{"compound": "zinc-blende AlAs", "space_group": "F-43m, #216", "method": "PBEsol", "cell volume V [Å³]": 182.7, "number of atoms in the cell": 8}
{"compound": "In2CO", "space_group": "R-3m, #166", "method": "MACE-MPA-0 (machine-learned potential)", "volume of the unit cell (hexagonal axes) [Å³]": 370.6, "number of atoms in the cell": 24, "volume per atom [Å³]": 15.44}
{"compound": "BSi2As", "space_group": "I-42d, #122", "method": "r2SCAN", "cell volume V (Z = 4) [Å³]": 259.6}
{"compound": "Cu2TaNb3O11", "space_group": "P-1, #2", "method": "r²SCAN+U", "volume of the conventional unit cell [Å³]": 421.3, "number of atoms in the cell": 34}
{"compound": "Cd2Zn2TeS3", "space_group": "Cm, #8", "method": "Stillinger-Weber (force field)", "unit cell volume (32 atoms) [Å³]": 778.3, "volume per atom [Å³]": 24.32}
{"compound": "NiPtCuGa", "space_group": "P4/nmm, #129", "method": "r2SCAN", "unit-cell volume [Å³]": 101.1, "number of atoms in the cell": 8}
{"compound": "RbWN2F", "space_group": "P4/mmm, #123", "method": "r2SCAN", "unit cell volume (Z = 1) [Å³]": 68.71}
{"compound": "V2TiSiC4", "space_group": "P3m1", "method": "GFN1-xTB (tight binding)", "cell volume (Z = 1) [Å³]": 88.16}
{"compound": "Zr2Ir6B", "space_group": "Fm-3m, #225", "method": "r2SCAN", "volume of the unit cell [Å³]": 526.0, "number of formula units Z": 4, "volume per atom [Å³]": 14.61}
{"compound": "CsPb2F5", "space_group": "I4/mmm", "method": "r2SCAN", "conventional cell volume [Å³]": 309.8, "number of formula units Z": 2}
{"compound": "Ta3Ag2", "space_group": "C2/m, #12", "method": "r2SCAN", "conventional cell volume [Å³]": 355.8, "number of atoms in the cell": 20}
{"compound": "Y3Sc3RuPd2", "space_group": "P-62m, #189", "method": "PBE", "unit-cell volume [Å³]": 204.6, "number of atoms in the cell": 9}